DFT results

Q: What does r2SCAN meta-GGA give for Gd5Pb3 (#193)?
A: The computed band gap with SOC is 0.00 eV.

Task: estimate the r2SCAN with HSE06 band edges result for interstitial F in AgAuF4 (I4/mcm).
Answer: charge-state transition level (0/−) referenced to the VBM 1.52 eV and charge-state transition level (0/−) under the CBM 1.15 eV

Q: What does r2SCAN+D3(BJ) give for a freestanding sheet of Sn3S3Se2Te (#8) (2-layer slab)?
A: The cleavage energy E_cl is 0.3 J/m^2.

Task: estimate the r2SCAN+rVV10 result for Rb2MgCl4 (#139).
Answer: distance to the convex hull 0.0 meV atom⁻¹, cohesive energy E_c 3.56 eV atom⁻¹ and density 2.84 g cm⁻³

Q: What does the study of adsorption in HSE06 (starting from r2SCAN's structures) give for Y5Ge4(010) surface (#64)?
A: The E_ads(O) from HSE06 is -3.66 eV.

Q: What does strained cells' stresses (r2SCAN) give for Na6LaSb3 (#71)?
A: The longitudinal modulus C_L as entered in AMSET is 57 GPa.

Q: What does HSE06 hybrid DFT give for BaMg2Si2O7(11-2) surface (#15) (terminated by Ba (out of BaO), with Ba, O (out of BaO) and 4 O beneath, from the bulk band edges)?
A: The surface ionization potential is 6.7 eV.

Q: What does r2SCAN meta-GGA give for HoAgPb (#186)?
A: The plasma frequency along the a axis is 2.2 eV and the plasma energy along the c axis is 1.4 eV.